DFT results

Task: estimate the r2SCAN meta-GGA result for TaTe5 [Cmcm].
Answer: net moment 0.00 μB/formula unit